compound & symmetry & system & theory & remark & result \\
\hline
Ti$_{3}$S$_{5}$Te & No. 156 & - & HISS & - & density of states N(E) averaged over approximately E$_{F}$ ± 0.4 eV 0.230 states/eV per atom \\
Ta$_{2}$Ni$_{3}$PdAu$_{2}$ & No. 21 & - & r²SCAN+rVV10 & - & density of states N(E) averaged over approximately E$_{F}$ ± 0.4 eV 0.710 states/eV per atom \\
TaNbB3 & C2/m & 2 + 2 superlattice & r²SCAN-L & - & density of states N(E) averaged over approximately E$_{F}$ ± 0.4 eV 0.279 states/eV per atom \\
orthorhombic tungsten diphosphide & - & - & mBEEF & - & density of states N(E) averaged over approximately E$_{F}$ ± 0.4 eV 0.170 states/eV per atom \\
orthorhombic ordered Ba$_{0.5}$Ca$_{0.5}$InBi$_2$ & Imma & using the BaCaMg$_2$Bi$_4$ cell parameters & vdW-DF2 & doubtful & density of states N(E) averaged over approximately E$_{F}$ ± 0.4 eV 0.606 states/eV per atom \\
FePdPt$_{2}$Ni$_{4}$ & No. 115 & - & DFT (PBEsol) & - & density of states N(E) averaged over approximately E$_{F}$ ± 0.4 eV 1.208 states/eV per atom; spin polarization P close to the Fermi level -40.23 %; maximum spin magnetic moment on a single atom 2.900 μ_B \\
Ba$_{2}$S & No. 129 & neutral N$_{i}$, 24-atom supercell & hybrid DFT (HSE06) & - & density of states N(E) averaged over approximately E$_{F}$ ± 0.4 eV 0.587 states/eV per atom \\
Sr$_{4}$GaBi & No. 15 & Pb$_{Bi}$, site fraction 1/4 & DFT (PBEsol) & - & density of states N(E) averaged over approximately E$_{F}$ ± 0.4 eV 0.774 states/eV per atom \\
Rh2ZnIn5 & P42/m & neutral C interstitial, 32-atom cell & DFT (PBEsol) & - & density of states N(E) averaged over approximately E$_{F}$ ± 0.4 eV 0.284 states/eV per atom \\
Sn$_{2}$SiGe$_{2}$ & No. 8 & P$_{Ge}$ (next to 1 Ge, 1 Si and 2 Sn), 12.5% P-doped & r²SCAN+rVV10 & - & density of states N(E) averaged over approximately E$_{F}$ ± 0.4 eV 0.235 states/eV per atom \\
In$_{6}$IrTeSe & No. 190 & - & DFT (PBEsol) & - & density of states N(E) averaged over approximately E$_{F}$ ± 0.4 eV 0.394 states/eV per atom \\
La$_{2}$BiO$_{2}$ & No. 139 & Lu$_{Bi}$, site fraction 1/5 & r²SCAN+SOC & doubtful: a missing or small moment may come from starting with too little spin, or none & density of states N(E) averaged over approximately E$_{F}$ ± 0.4 eV 0.175 states/eV per atom \\
Mn$_{2}$FeSi$_{3}$ & No. 65 & - & DFT (PBEsol) & - & density of states N(E) averaged over approximately E$_{F}$ ± 0.4 eV 0.643 states/eV per atom; spin polarization P close to the Fermi level -1.28 %; largest normal-mode wavenumber at the simulation cell's Brillouin-zone center 478.4 cm^-1; maximum spin magnetic moment on a single atom 1.662 μ_B \\
Hf$_{2}$Ti$_{4}$In$_{2}$C & No. 139 & neutral Ti$_{Hf}$, 36-atom supercell & DFT (r2SCAN) & - & density of states N(E) averaged over approximately E$_{F}$ ± 0.4 eV 0.938 states/eV per atom \\
Ba$_{4}$Au$_{3}$Zn & No. 25 & neutral V$_{Zn}$, 32-atom supercell & AM05 & - & density of states N(E) averaged over approximately E$_{F}$ ± 0.4 eV 0.677 states/eV per atom \\
TiTa2W3 & P4/mmm & Mo substituting for Ta, 1 in 8 & DFT (r2SCAN) & - & density of states N(E) averaged over approximately E$_{F}$ ± 0.4 eV 0.967 states/eV per atom \\
CuO & P42/mmc & - & PBEsol+U & - & density of states N(E) averaged over approximately E$_{F}$ ± 0.4 eV 0.518 states/eV per atom \\
La$_{3}$Zn$_{2}$Ga & No. 123 & Li$_{Zn}$, site fraction 1/8 & vdW-DF & - & density of states N(E) averaged over approximately E$_{F}$ ± 0.4 eV 0.921 states/eV per atom \\
GeSiC & No. 8 & B$_{C}$ (site 1 of 2), site fraction 1/12 & rev-vdW-DF2 & - & density of states N(E) averaged over approximately E$_{F}$ ± 0.4 eV 0.101 states/eV per atom \\
In$_{5}$Ge & No. 10 & - & hybrid DFT (HSE06) & - & density of states N(E) averaged over approximately E$_{F}$ ± 0.4 eV 0.403 states/eV per atom \\
LiLaCu$_{2}$P$_{2}$ & No. 164 & - & mBEEF & - & density of states N(E) averaged over approximately E$_{F}$ ± 0.4 eV 0.069 states/eV per atom \\
Ca$_{2}$Rh$_{3}$AlSi$_{4}$ & No. 115 & neutral Rh$_{Ca}$, 30-atom supercell & DFT (PBEsol) & - & density of states N(E) averaged over approximately E$_{F}$ ± 0.4 eV 0.464 states/eV per atom \\
YRhAu2 & I-4m2 & - & DFT (r2SCAN) & - & density of states N(E) averaged over approximately E$_{F}$ ± 0.4 eV 0.393 states/eV per atom \\
ZrRu$_{2}$SiGe & No. 107 & - & HISS & - & density of states N(E) averaged over approximately E$_{F}$ ± 0.4 eV 0.243 states/eV per atom; Voigt–Reuss–Hill shear modulus 92.55 GPa; VRH Young's modulus 242.1 GPa; largest normal-mode wavenumber at the simulation cell's Brillouin-zone center 456.2 cm^-1; ΔH$_{mix}$ relative to ZrRu$_{2}$Si$_{2}$ (I4/mmm) and ZrRu$_{2}$Ge$_{2}$ (I4/mmm) -7.130 meV/atom; Poisson's ratio (Voigt–Reuss–Hill average) 0.308 \\
NbMoCu$_{2}$Al$_{4}$ & No. 5 & - & r²SCAN+SOC & - & density of states N(E) averaged over approximately E$_{F}$ ± 0.4 eV 0.577 states/eV per atom \\
TaNb$_{6}$WC$_{4}$ & No. 156 & under biaxial strain of -1% in the (0001) plane & r²SCAN+SOC & - & density of states N(E) averaged over approximately E$_{F}$ ± 0.4 eV 0.369 states/eV per atom \\
CrWPt$_{10}$ & No. 139 & - & DFT (PBEsol) & - & density of states N(E) averaged over approximately E$_{F}$ ± 0.4 eV 1.102 states/eV per atom; spin polarization P close to the Fermi level 1.51 %; Voigt–Reuss–Hill shear modulus 99.71 GPa; VRH Young's modulus 268.0 GPa; largest normal-mode wavenumber at the simulation cell's Brillouin-zone center 265.7 cm^-1; maximum spin magnetic moment on a single atom 1.183 μ_B \\
Hf4NiPd7Sn4 & P-43m & - & BEEF-vdW & - & density of states N(E) averaged over approximately E$_{F}$ ± 0.4 eV 0.430 states/eV per atom \\
YCuSi & Cmcm & - & DFT-LDA & - & density of states N(E) averaged over approximately E$_{F}$ ± 0.4 eV 0.483 states/eV per atom \\
Nb$_{4}$Pd$_{8}$TlInGa$_{2}$ & No. 69 & - & r²SCAN+SOC & - & density of states N(E) averaged over approximately E$_{F}$ ± 0.4 eV 0.629 states/eV per atom \\
AuCu$_{3}$Zn$_{4}$ & No. 123 & - & v2-sregTM & - & density of states N(E) averaged over approximately E$_{F}$ ± 0.4 eV 0.256 states/eV per atom \\
Sc$_{2}$NO & No. 166 & - & AM05 & - & density of states N(E) averaged over approximately E$_{F}$ ± 0.4 eV 0.257 states/eV per atom \\